Simulation summary

Formula; Space group; Theory; Computed band gap [eV]
Sr2Cu2Si; C2/c, No. 15; r2SCAN; 0.0